Calculations on tetragonal Al2ZrGe (I4/mmm) with DFT-r2SCAN yield a cell volume V of 138.1 Å³ and a number of atoms in the cell of 8.
With DFT-r2SCAN, we obtain for tetragonal ZnCaP2 (P4/mmm) a unit-cell volume of 83.08 Å³, a number of atoms in the cell of 4 and a volume per atom of 20.77 Å³.
With DFT-r2SCAN, we obtain for orthorhombic Cr3AlS6 (Imm2) a unit-cell volume of 1481 Å³ and a number of atoms in the cell of 80.
With DFT-r2SCAN, we obtain for tetragonal Cu4KSe3 (P4/mmm) a conventional cell volume (Z = 1) of 155.4 Å³.
Calculations on monoclinic MoScAc2O6 (P21/c) with r²SCAN+U yield a cell volume of 280.0 Å³ and a number of atoms in the cell of 20.
Calculations on zinc-blende boron monophosphide (F-43m) with DFT-PBEsol yield a cell volume (8 atoms) of 92.40 Å³.
Calculations on Zr6TaN8 (Fm-3m) with DFT-r2SCAN yield a unit-cell volume of 748.8 Å³ and a number of formula units Z of 4.
With r²SCAN+rVV10, we obtain for rhombohedral Bi2Au3NaRb2 (R-3m) a unit cell volume (hexagonal axes) of 1449 Å³ and a number of formula units Z of 6.
Calculations on hexagonal AuKTe (P63/mmc) with HSE12s yield a cell volume V of 189.4 Å³ and a number of atoms in the cell of 6.
Calculations on InAl7N5P3 (Pm) with MACE-MPA-0 (machine-learned potential) yield a volume of the unit cell of 231.7 Å³, a number of formula units Z of 1 and a volume per atom of 14.48 Å³.
With DFT-r2SCAN, we obtain for tetragonal GaPdNb2 (P4/mmm) a cell volume V of 64.68 Å³ and a number of formula units Z of 1.
With DFT-r2SCAN, we obtain for hexagonal Bi2Si3O9 (P63/m) a unit-cell volume (28 atoms) of 385.8 Å³.